Simulation summary

## SrZnGe (#194)
r²SCAN results
abs(CQ) for Zn: 32.9 MHz
max. NQR freq. (Zn): 9.87 MHz
electric field gradient (EFG) Vzz at germanium nuclei: -1.94 ×10²¹ V/m²
asymmetry parameter of the electric field gradient at Ge: 0.00
abs(CQ) for Ge: 9.19 MHz
max. NQR freq. (Ge): 1.53 MHz